Computed values

We ran r2SCAN meta-GGA on Fe7PtN2 in Fm-3m and found that its d ln M/d ln V is 0.47 and its bulk modulus −V(∂P/∂V) is 212 GPa.
When Sc4CoAl in No. 216 is calculated with r2SCAN meta-GGA, the d ln M/d ln V is 8.18 and the bulk modulus −V(∂P/∂V) is 78.0 GPa.